First-principles data

DD-RSH-CAM run on CaPdP2O7 in Imma, La on Ca's site finished: (+/0) CTL above the VBM = 3.56 eV, (+/0) CTL below the CBM = 1.48 eV
HSE06 run on orthorhombic hafnium(IV) oxide (HfO2) in Pca2_1, Zr_Hf-Mg_Hf pair (remark: the host may rearrange around Mg_Hf–Zr_Hf(+1)) finished: (+/0) CTL above the VBM = 0.71 eV, (+/0) CTL below the CBM = 5.37 eV
HSE06 run on trigonal mercury(II) telluride (HgTe) in P3_221, Hg_i center (remark: further charges may be stable) finished: (2+/+) CTL above the VBM = 0.94 eV, (2+/+) CTL below the CBM = 0.02 eV, (+/0) CTL above the VBM = 0.95 eV, (+/0) CTL below the CBM = 0.00 eV
r²SCAN with HSE06 band edges run on trigonal PbAs2O6 in P-31m, Cl_O center (remark: further charges may be stable) finished: (+/−) CTL above the VBM = 2.67 eV, (+/−) CTL below the CBM = 1.19 eV
r2SCAN run on amorphous O0.7143Nb0.2857, W_Nb center, mean of the individual site values (remark: the same calculation in HSE06 failed its lab check; a learned potential made the glass) finished: (+/0) CTL above the VBM = 3.05 eV, (0/−) CTL above the VBM = 3.13 eV, (+/−) CTL above the VBM = 3.08 eV
r²SCAN with HSE06 band edges run on Ag2ZnGeSe4 in I-4, F on Se's site finished: (+/−) CTL above the VBM = 0.95 eV, (+/−) CTL below the CBM = 0.31 eV
HSE06 run on orthorhombic Y2SrS4 in Cmcm, Li_Sr center finished: (+/−) CTL above the VBM = 0.89 eV, (+/−) CTL below the CBM = 1.35 eV
r²SCAN with HSE06 band edges run on rhombohedral ordered In1.5Al0.5O3 in R-3, H_i center finished: (+/0) CTL above the VBM = 3.31 eV, (+/0) CTL below the CBM = 0.03 eV
HSE06 run on spinel zinc indate, Mn_Zn center finished: (3+/2+) CTL above the VBM = 0.46 eV, (3+/2+) CTL below the CBM = 2.50 eV, (2+/+) CTL above the VBM = 0.57 eV, (2+/+) CTL below the CBM = 2.38 eV, (+/0) CTL above the VBM = 1.10 eV, (+/0) CTL below the CBM = 1.85 eV
r²SCAN with HSE06 band edges run on half-Heusler ScNiBi in F-43m, C on Bi's site finished: (0/−) CTL above the VBM = 0.01 eV, (0/−) CTL below the CBM = 0.25 eV
HSE06 run on gamma-TeO2 in P212121, Sb on Te's site (remark: further charges may be stable) finished: (+/−) CTL above the VBM = 1.17 eV, (+/−) CTL below the CBM = 3.08 eV
HSE06 run on lanthanum zirconium oxide pyrochlore, O_i center finished: (0/2−) CTL above the VBM = 1.38 eV, (0/2−) CTL below the CBM = 4.22 eV
HSE06 run on NaPO3 in P-1, Sr on Na's site, site 2i at 0.42 0.74 0.7 finished: (+/−) CTL above the VBM = 5.16 eV, (+/−) CTL below the CBM = 2.04 eV
r²SCAN with HSE06 band edges run on hexagonal molybdic anhydride (MoO3) in P6_3/m, S_O center, 6h site at (0.01, 0.28, 0.25) (remark: further charges may be stable) finished: (2+/0) CTL above the VBM = 2.05 eV, (2+/0) CTL below the CBM = 2.27 eV
HSE06 run on orthorhombic InLaS3 in Pnma, V_In center (remark: further charges may be stable) finished: (+/−) CTL above the VBM = 0.95 eV, (+/−) CTL below the CBM = 0.84 eV, (−/3−) CTL above the VBM = 1.33 eV, (−/3−) CTL below the CBM = 0.46 eV
HSE06 run on stibnite diantimony trisulfide, Te_Sb center, multiplicity 4, Wyckoff letter c, fractional position 0.03, 0.25, 0.17 finished: (+/−) CTL above the VBM = 1.08 eV, (+/−) CTL below the CBM = 0.76 eV